Simulation summary

| Formula | Symmetry | Method | Result |
|---|---|---|---|
| Cd4Zn2S3Se3 | P3m1 | PBEsol | unit cell volume 292.5 Å³; number of atoms in the cell 12 |
| 2H-TaSe2 | P6_3/mmc | r²SCAN+rVV10 | unit cell volume 134.8 Å³; number of formula units Z 2 |